Computed values

KCs4F5 [C2/m, #12]
functional: SevenNet-l3i5 (machine-learned potential)
unit cell volume: 539.2 Å³
number of formula units Z: 2

Sr4As2ClBr [P2/m]
functional: SevenNet-l3i5 (machine-learned potential)
unit cell volume: 262.3 Å³
number of formula units Z: 1

Pb2CaTe3 [I4/mmm, #139]
functional: LDA
unit cell volume (12 atoms): 386.0 Å³
volume per atom: 32.17 Å³

Ga2CdTi [P4/mmm, #123]
functional: MS-PBEl
unit cell volume (Z = 1): 66.92 Å³

cubic perovskite TiSrO3
functional: MACE-MPA-0 (machine-learned potential)
unit cell volume: 61.32 Å³
number of atoms in the cell: 5
volume per atom: 12.26 Å³

Si5C4Ge [P3m1]
functional: PBEsol
unit cell volume: 123.4 Å³
number of formula units Z: 1

NiIrSi4 [R-3m, #166]
functional: SevenNet-l3i5 (machine-learned potential)
unit cell volume (hexagonal axes, 18 atoms): 263.1 Å³

WCs2O3Te [Cmc21, #36]
functional: r2SCAN+rVV10
unit cell volume: 841.1 Å³
number of formula units Z: 4
volume per atom: 30.04 Å³